Calculations on Ba2Ge in Pnma with r2SCAN shifted to the HSE06 gap yield a refractive index n<sub>a</sub> at 589 nm of 3.37, a refractive index at 589 nm for light polarized along b of 3.56 and a refractive index n in the crystallographic c direction at λ = 589 nm of 3.60.

With r2SCAN+rVV10 shifted to the HSE06 gap, we obtain for C16H10Cl2N2O4 in P21/c a refractive index n<sub>a</sub> at 589 nm of 0.34, a refractive index at 589 nm for light polarized along b of 1.78 and a n(589 nm, E ⊥ ab) of 2.39.

With r2SCAN+U shifted to the HSE06 gap, we obtain for AcMoO4 in I41/a a RI at 589 nm (polarization ⊥ c) of 2.24 and a refractive index n in the crystallographic c direction at λ = 589 nm of 2.09.

With r2SCAN shifted to the HSE06 gap, we obtain for Ba<sub>3</sub>Er<sub>2</sub>Cu<sub>2</sub>PtO<sub>10</sub> in C2/m, #12 a refractive index at 45° from [001] at a wavelength of 589 nm of 2.06, a refractive index at 589 nm for light polarized along b of 2.07 and a refractive index n at 30° from [100] (λ = 589 nm) of 2.20.

Calculations on K<sub>2</sub>PbPuSe<sub>4</sub> in P2/m, #10 with r2SCAN+rVV10 shifted to the HSE06 gap yield a n (λ = 589 nm, E nearly ⊥ bc) of 2.48, a refractive index at 8° from [001] at a wavelength of 589 nm of 2.51 and a refractive index at 589 nm for light polarized along b of 2.62.

With r2SCAN shifted to the HSE06 gap, we obtain for Lu<sub>5</sub>GaS<sub>9</sub> in P-1, #2 a refractive index at 589 nm in a direction 27° from the b axis of 2.47, a refractive index at 22° from [001] at a wavelength of 589 nm of 2.49 and a refractive index n at 24° from [100] (λ = 589 nm) of 2.51.

Calculations on Mg<sub>4</sub>CdSe<sub>5</sub> in P3m1, #156 with r2SCAN+rVV10 shifted to the HSE06 gap yield a RI at 589 nm (polarization ⊥ c) of 2.26 and a refractive index n in the crystallographic c direction at λ = 589 nm of 2.27.

Calculations on NaLaNiH<sub>6</sub> in P3m1, #156 with r2SCAN shifted to the HSE06 gap yield a RI at 589 nm (polarization ⊥ c) of 4.30 and a refractive index n in the crystallographic c direction at λ = 589 nm of 2.86.

With r2SCAN+rVV10 shifted to the HSE06 gap, we obtain for Cs<sub>2</sub>CaMgAs<sub>2</sub> in Ibam, #72 a refractive index n<sub>a</sub> at 589 nm of 2.79, a refractive index at 589 nm for light polarized along b of 2.72 and a refractive index n in the crystallographic c direction at λ = 589 nm of 2.80.

Calculations on Ra3Tc2O7 in I4/mmm with r2SCAN shifted to the HSE06 gap yield a RI at 589 nm (polarization ⊥ c) of 2.58 and a refractive index n in the crystallographic c direction at λ = 589 nm of 2.48.

Calculations on C<sub>3</sub>H<sub>9</sub>N<sub>3</sub>O<sub>3</sub> in P-1, #2 with r2SCAN+rVV10 shifted to the HSE06 gap yield an index of refraction at 589 nm almost perpendicular to the ab-plane of 1.42, a refractive index n at 40° from [100] (λ = 589 nm) of 1.62 and a refractive index at 589 nm in a direction 47° from the b axis of 1.65.

Calculations on Li<sub>5</sub>Mn<sub>3</sub>Cr<sub>2</sub>O<sub>10</sub> in P-1, #2 with r2SCAN+U shifted to the HSE06 gap yield a refractive index n at 30° from [100] (λ = 589 nm) of 2.16, a refractive index at 31° from [001] at a wavelength of 589 nm of 2.27 and a refractive index at 589 nm in a direction 31° from the b axis of 2.50.

With r2SCAN shifted to the HSE06 gap, we obtain for CuSbO3F in P-1, No. 2 a refractive index n at 39° from [100] (λ = 589 nm) of 1.90, a refractive index at 589 nm in a direction 47° from the b axis of 2.04 and a refractive index at 15° from [001] at a wavelength of 589 nm of 2.24.

With r2SCAN shifted to the HSE06 gap with spin–orbit coupling, we obtain for Ag2AtF·H2O in P21 a n(589 nm, E ⊥ ab) of 2.08, a refractive index at 589 nm for light polarized along b of 2.44 and a refractive index n<sub>a</sub> at 589 nm of 2.71.

With r2SCAN shifted to the HSE06 gap, we obtain for CuY2B4O10 in P2_1/c, No. 14 a refractive index at 589 nm for light polarized along b of 1.78, a refractive index n at 14° from [100] (λ = 589 nm) of 1.83 and a refractive index at 13° from [001] at a wavelength of 589 nm of 1.84.

With r2SCAN+rVV10 shifted to the HSE06 gap, we obtain for KNaGa<sub>2</sub>Br<sub>8</sub> in R-3, #148 a RI at 589 nm (polarization ⊥ c) of 1.85 and a refractive index n in the crystallographic c direction at λ = 589 nm of 1.83.